We ran DD-RSH-CAM on a Cl-on-O substitution in H-lanthanum borate (2e (0.83, 0.25, 0.88)) and found that its (+1/0) donor level above the valence band is 5.79 eV, its (+1/0) donor level below the conduction band is 2.32 eV, its (0/−1) acceptor level above the valence band is 5.94 eV and its (0/−1) acceptor level below the conduction band is 2.17 eV.
When Mn3Fe(PO4)4 (Pm, No. 6) is calculated with r2SCAN+U, the electron effective mass mn* (density of states) is 3.9 m0, the effective conduction band density of states (300 K) is 1.9e+20 cm⁻³, the splitting between the lowest CB and the next like-spin CB is 0.19 eV, the absolute energy difference between the majority- and minority-spin conduction band edges is 0.28 eV, the hole effective mass mh* is 1.7 m0 and the valence-band density-of-states effective mass is 3.6 m0.
When CaAlO2 (P1, No. 1) is calculated with r²SCAN, the V/N is 12.7 Å³/atom.
When CuNi2Se4 (Cmmm, No. 65) is calculated with r²SCAN, the average Bader charge of Cu is 0.46 e, the average Bader charge of Ni is 0.52 e and the average Bader charge of Se is -0.38 e.
When SrMg9Ir2 (I41/amd, No. 141) is calculated with r²SCAN, the bulk modulus B0 is 53 GPa.
We ran r2SCAN+U on BaCoNb2O8 (P-1, No. 2) (remark: without LO-TO splitting) and found that its highest optical phonon frequency at Γ is 892 cm⁻¹.
We ran r2SCAN+U on betaII-lithium zinc silicate and found that its magnetic moment per atom is 0.00 μB/atom.
When CuNi3Se6 (R3, No. 146) is calculated with r²SCAN, the electronic DOS at the Fermi energy is 0.50 per eV per atom.
We ran r2SCAN+U+rVV10 on Mn2Ti2O5Br2 (I4/mmm, No. 139) and found that its V/N is 15.9 Å³/atom.
When an atomically thin sheet of Zr3TaSe8 (C2/m, No. 12) (layer number N = 1) is calculated with r2SCAN+D3(BJ), the cleaving energy is 0.38 J m⁻².
We ran r2SCAN+rVV10 on BiSiSe3 (R-3, No. 148) (remark: without LO-TO splitting) and found that its highest optical phonon frequency at Γ is 539 cm⁻¹.
We ran r2SCAN+rVV10 on Pm-3m ScPd3(111) on P41212 SiO2(101) and found that its minimum atom–atom distance between film and substrate is 1.99 Å and its interface dipole potential is -2.58 eV.
When C24H30N8O6S2 (P-1, No. 2) is calculated with r2SCAN+rVV10, the number of electrons in occupied 2p states per N atom is 3.9, the nitrogen 2p band centre (filled states only, valence band top at zero) is -5.63 eV, the number of electrons in occupied 3p states per S atom is 1.4 and the sulfur 3p band centre (filled states only, valence band top at zero) is -7.33 eV.
We ran PBEsol on TiS2 (titanium disulfide) (Pa-3, No. 205) and found that its lowest q = 0 optical phonon frequency ν_opt (minus sign if imaginary) is -122.7 cm⁻¹.
When Ni4Ag3In3 (P-3m1, No. 164) is calculated with HSE12s, the electronic DOS in a window of about ±0.4 eV centered on the Fermi energy is 0.372 states/eV per atom.
When Ag3PSe4 (Pmn21, No. 31) is calculated with r²SCAN, the Ag-projected mean phonon frequency is 70 cm⁻¹, the P-projected mean phonon frequency is 347 cm⁻¹ and the Se-projected mean phonon frequency is 140 cm⁻¹.
We ran r²SCAN on CeUO5 (C2/c, No. 15) and found that its electron effective mass along c is 28 m0 and its electron effective mass along b is 29 m0.
We ran HSE06 on the (100) AgV3O8 surface (P21/m, No. 11) (O-terminated, with O and VO beneath, from the bulk band edges) and found that its surface electron affinity χ is 5.76 eV.
We ran r2SCAN+rVV10 on C12H22N6O10 (P-1, No. 2) and found that its bulk modulus B0 is 14 GPa.
We ran HSE06+SOC on p-type carriers in ScInTe3 (Cmc21, No. 36) and found that its maximum S²σ/τ at 300 K for abs(S) ≥ 100 μV/K is 2.3 ×10¹⁰ W/(m K² s).
When Ba12RhPt5 (C2/m, No. 12) is calculated with r2SCAN+rVV10, the average Bader charge of Ba is 0.87 e, the average Bader charge of Rh is -1.78 e and the average Bader charge of Pt is -1.73 e.
When CaTa2F11 (Ibam) is calculated with HSE06, the theoretical energy gap for one spin direction is 8.03 eV.
We ran PBEsol on GeSi (I4/mmm, No. 139) and found that its density ρ is 4.819 g/cm³, its mean distance to the closest neighbouring atom is 2.581 Å, its unit cell dimension a is 3.650 Å, its lattice parameter c is 5.209 Å and its average distance from the Ge site to its 6 nearest neighbors is 2.589 Å.
We ran r²SCAN on SrMgInGe2 (I-4m2, No. 119) and found that its elastic constant C11 is 100 GPa, its elastic constant C12 is 21.6 GPa, its elastic constant C13 is 32.9 GPa, its elastic constant C33 is 82.5 GPa, its elastic constant C44 is 11.8 GPa and its elastic constant C66 is 26.5 GPa.